Computed values

Compound  Symmetry  Method  Remark  Result
BN (boron nitride)  F-43m, No. 216  GGA-PBE  -  unit cell volume (Z = 4) 47.74 Å³
BaHfO9Si3  P-6c2, No. 188  MACE-MPA-0 (machine-learned potential)  -  unit cell volume 410.8 Å³; number of atoms in the cell 28
La2CuO4 (lanthanum cuprate)  Cmce, No. 64  r²SCAN  -  unit cell volume (28 atoms) 381.4 Å³; volume per atom 13.62 Å³
NaNbO3 (sodium niobate)  P-1, No. 2  r²SCAN  -  unit cell volume (Z = 6) 495.0 Å³
1T-VSe2  P-3m1  BEEF-vdW  doubtful: it relaxed to a cell whose proportions differ from the given one's by over 8%  unit cell volume (Z = 1) 65.19 Å³
BLiSi  P63mc, No. 186  r²SCAN  -  unit cell volume (Z = 2) 62.10 Å³; volume per atom 10.35 Å³
CsFe2F7 (cesium iron fluoride)  Immm, No. 71  r2SCAN+U  -  unit cell volume (40 atoms) 657.2 Å³
LuI3  R-3  GGA-PBE  -  unit cell volume (hexagonal axes, Z = 6) 1165 Å³
In4Bi intermetallic  P-3m1, No. 164  HISS  -  unit cell volume 138.6 Å³; number of formula units Z 1; volume per atom 27.72 Å³
V2CrTi intermetallic  P4/mmm, No. 123  HSE  -  unit cell volume (4 atoms) 53.19 Å³
NbSi2 (niobium disilicide)  Cmcm, No. 63  r²SCAN  -  unit cell volume 180.2 Å³; number of atoms in the cell 12
Ni3Ir2Cu intermetallic  Fddd, No. 70  r²SCAN  -  unit cell volume (48 atoms) 579.4 Å³
Bi2CdGe2  I4/mmm, No. 139  HSE  -  unit cell volume (10 atoms) 254.2 Å³; volume per atom 25.42 Å³
SrMgAg2In2 intermetallic  P-3m1, No. 164  GGA-PBEsol  -  unit cell volume (Z = 1) 144.4 Å³
c-titanium disulfide  -  GGA-PBEsol  -  unit cell volume 889.2 Å³; number of atoms in the cell 48; volume per atom 18.52 Å³
F4GaH2K2Na  I4/mmm, No. 139  r2SCAN+rVV10  -  unit cell volume (Z = 2) 267.0 Å³
Al2STe2  Imm2, No. 44  HSE  -  unit cell volume (10 atoms) 296.9 Å³
Na2Ba5Sr10Si32 (sodium barium strontium silicide)  P1, No. 1  r²SCAN  -  unit cell volume 1312 Å³; number of formula units Z 1
RbAg2Br3 (rubidium silver bromide)  Cmcm, No. 63  r2SCAN+rVV10  -  unit cell volume 756.7 Å³; number of formula units Z 4
Mg2AgCd intermetallic  Fm-3m, No. 225  revPBE+D3(BJ)  -  unit cell volume 290.9 Å³; number of atoms in the cell 16
CaNiSn intermetallic  P4/nmm, No. 129  GGA-PBEsol  -  unit cell volume 130.8 Å³; number of atoms in the cell 6
CrMoMn2Rh12 intermetallic  I4/mmm, No. 139  PET-OMat-S (machine-learned potential)  -  unit cell volume (Z = 2) 443.5 Å³; volume per atom 13.86 Å³
Mg6Zn2N  Fm-3m  r2SCAN+rVV10  -  unit cell volume 620.8 Å³; number of formula units Z 4; volume per atom 17.24 Å³
Zn2Sn2C3  R3m  PET-OMat-S (machine-learned potential)  -  unit cell volume (hexagonal axes, 21 atoms) 311.9 Å³
Tb2Fe2CSi2  C2/m  GGA-PBEsol  -  unit cell volume (Z = 2) 206.9 Å³
ZnTe (zinc telluride)  F-43m, No. 216  PET-OMat-S (machine-learned potential)  -  unit cell volume (8 atoms) 236.3 Å³; volume per atom 29.54 Å³
Mo2VTe4 (molybdenum vanadium telluride)  P-1, No. 2  r²SCAN  doubtful  unit cell volume (7 atoms) 166.2 Å³
ScInN2 (scandium indium nitride)  Amm2, No. 38  PBE0  -  unit cell volume 286.1 Å³; number of formula units Z 6
Cl2Cu3P2Sb  Fmm2, No. 42  GGA-PBE  -  unit cell volume 665.1 Å³; number of formula units Z 4; volume per atom 20.79 Å³
Li  Im-3m  PET-OMat-S (machine-learned potential)  -  unit cell volume 40.31 Å³; number of atoms in the cell 2; volume per atom 20.15 Å³
YTiNO2  I212121  optB88-vdW+U  -  unit cell volume 237.5 Å³; number of formula units Z 4
Mg5N2P2Zn  I422, No. 97  r2SCAN+rVV10  -  unit cell volume 281.2 Å³; number of atoms in the cell 20